{"formula": "NiPd3Sb8", "sg": "R-3", "xc": "DFT-r2SCAN", "optical absorption per unit volume of a small spherical particle in water between 400 and 700 nm [μm²/μm³]": 9.5, "optical absorption per unit volume of a small spherical particle in water between 700 and 1350 nm [μm²/μm³]": 2.8}
{"formula": "La₁₇Al₄Ge₉N₃₃", "sg": "F4̄3m", "xc": "DFT-r2SCAN", "E_form [eV atom⁻¹]": -1.2}
{"formula": "ZnO", "sg": "F-43m", "xc": "r2SCAN+rVV10, for its lowest face", "γ_s [J/m^2]": 1.35, "ionization potential of the surface [eV]": 6.10}
{"formula": "UO2(SeO4)", "sg": "P21/c", "xc": "r2SCAN shifted to the HSE06 gap+SOC", "RI at 589 nm (37° from the c axis)": 1.85, "n(589 nm) at 51° from the a axis": 1.85, "refractive index for 589 nm light polarised parallel to the b-axis": 1.89}